B1WC predicts that HfSn2SSe5 (P3m1) has a theoretical minimum direct band gap of 1.830 eV. r2SCAN+rVV10 predicts that Cu3Au-type NbIr3(110)/orthorhombic MoO3(100) (remark: this method failed a lab check: work of separation) has a work of interfacial separation of 1.97 J m⁻². r2SCAN predicts that V3Cr4 (R-3) (at a pressure of 2.5 GPa) has a length of lattice vector a of 10.75 angstrom, a length of lattice vector c of 4.979 angstrom, a density of 7.215 g/cm3, a mean nearest-neighbor separation of 2.472 angstrom, a shortest Cr–neighbor distance in the first coordination shell of 2.467 angstrom and a longest center-to-vertex distance in the Cr coordination polyhedron of 2.513 angstrom. r2SCAN gives ZrTi6Mo2 (P-3m1) a small-sphere absorption in water over the 400–700 nm range of 14 μm²/μm³ and a small-sphere absorption in water over the 700–1350 nm range of 3.8 μm²/μm³. r2SCAN+rVV10 gives Hg2ZnTe3 (Cc) a principal component of the electric field gradient at the zinc site of -0.38 ×10²¹ V/m², a (Vxx − Vyy)/Vzz at the Zn site of 0.41, a magnitude of the Zn quadrupole coupling constant of 1.13 MHz and a highest ν_NQR(Zn) of 0.328 MHz. r2SCAN gives TcOF2 (Pnna) a Bader partial charge averaged over Tc sites of 2.22 e, a Bader partial charge averaged over O sites of -0.90 e and a Bader partial charge averaged over F sites of -0.66 e. r2SCAN predicts that CuInGa (F-43m) has a lightness in the CIE L*a*b* color space of 90, a CIELAB a* of -6, a yellowness (b*) of -5 and a metric chroma C*ab of 8. r2SCAN gives La2Ir4InSb3 (P-4m2) a DOS at the Fermi level (SOC included) of 0.62 per eV per atom. r2SCAN+U gives Ba4Cr2WMoO12 (R-3m) a principal component of the electric field gradient at the molybdenum site of 14.4 ×10²¹ V/m², a (Vxx − Vyy)/Vzz at the Mo site of 0.00, a magnitude of the Mo quadrupole coupling constant of 7.68 MHz and a highest ν_NQR(Mo) of 2.30 MHz. MACE-MPA-0 (machine-learned potential) predicts that ordered HfVSi0.25Ge0.75 (Amm2) has an ω_max(Γ) of the simulation cell of 344.0 1/cm and a mixing enthalpy with respect to I4/mmm HfVGe and I4/mmm HfVSi of -1.421 meV atom⁻¹. PET-OMat-S (machine-learned potential) gives D019 Mn3Ge ((11-20)-plane biaxial strain: -2.4%) a volume per atom of 11.3 Å3/atom. r2SCAN gives BaCo2AsP (I4mm) a volume per atom of 18.7 Å3/atom. HSE06 gives DyIr3B2 (P6/mmm) a ratio of a-axis electrical conductivity to relaxation time at room temperature without doping of 280 ×10¹⁸ per Ω m s, a ratio of a-axis electrical conductivity to relaxation time at 600 K without doping of 280 ×10¹⁸ per Ω m s, a ratio of a-axis electrical conductivity to relaxation time at 900 K without doping of 270 ×10¹⁸ per Ω m s, an intrinsic σ/τ along c at room temperature of 600 ×10¹⁸ per Ω m s, an intrinsic σ/τ along c at 600 K of 620 ×10¹⁸ per Ω m s and an intrinsic σ/τ along c at 900 K of 640 ×10¹⁸ per Ω m s. HSEsol predicts that Gd3Pb7 (Cmmm) has a volume per atom of 27.7 Å3/atom. r2SCAN predicts that Zr 3d in tetragonal ZrO2 (reference: zirconium, in space group 194) has a binding energy with respect to the top of the valence band of 179.50 eV, a shift in binding energy of 0.70 eV, a core-level binding energy shift due to initial-state effects of -1.37 eV and a final-state contribution to the core-level shift of 2.07 eV. r2SCAN predicts that ZrTaMo2 (Imm2) has a Zr 4d projected DOS at the Fermi level (states/eV per Zr atom) of 0.56, a Ta 5d projected DOS at the Fermi level (states/eV per Ta atom) of 0.69 and a Mo 4d projected DOS at the Fermi level (states/eV per Mo atom) of 0.70.